First-principles data

Task: estimate the DFT-r2SCAN result for the indium vanadium oxide InVO₄ (No. 50).
Answer: formation energy from the elements -2.17 eV/atom

Task: estimate the MACE-MPA-0 (machine-learned potential) result for the Hf-Pt-Ag compound Hf₄PtAg (No. 123).
Answer: formation energy from the elements -0.44 eV/atom

Task: estimate the DFT-r2SCAN result for RhPdCuZn (F-43m).
Answer: formation energy from the elements -0.26 eV/atom

Task: estimate the DFT-r2SCAN result for Ba₂SiS₂Se₂ (No. 11).
Answer: formation energy from the elements -1.83 eV/atom